{"compound": "Se2Br2", "space_group": "P21/c", "method": "r2SCAN+rVV10", "Se 4p orbital occupancy per atom": 3.9, "barycentre of the filled part of the Se 4p band referenced to the valence band edge Ev [eV]": -2.99, "Br 4p orbital occupancy per atom": 5.2, "barycentre of the filled part of the Br 4p band referenced to the valence band edge Ev [eV]": -2.41}